Simulation summary

## C6F5OTl (P-1)
hybrid DFT (HSE06) results
calculated E_g: 3.62 eV

## BiCaO3 (R3)
DFT (r2SCAN) results
bismuth 6s occupation number per atom: 1.4
occupied Bi 6s band center relative to the valence band maximum: -8.74 eV
bismuth 6p occupation number per atom: 1.2
occupied Bi 6p band center relative to the valence band maximum: -3.73 eV
oxygen 2p occupation number per atom: 5.1
occupied O 2p band center relative to the valence band maximum: -2.14 eV

## Tm2O3 in contact with GaN
r2SCAN with hybrid band edges results
remark: a learned potential made the glass; 4f levels left out
valence band offset (barrier for holes from GaN into Tm2O3): 1.169 eV

## BaCaMnTe3 (Pnma), at 300 K
r2SCAN+rVV10 results
heat-carrier mean free path (median): 13 nm
median group velocity v_g of the heat carriers: 1.6 km s⁻¹
median heat-carrier lifetime: 8.2 ps